r²SCAN run on SnW7Ti2 (#123) finished: crystallographic density D_x = 15.27 g/cm³, decomposition energy (negative if stable) = 66 meV per atom, E_coh = 6.91 eV per atom, D(E_F) = 0.61 per eV per atom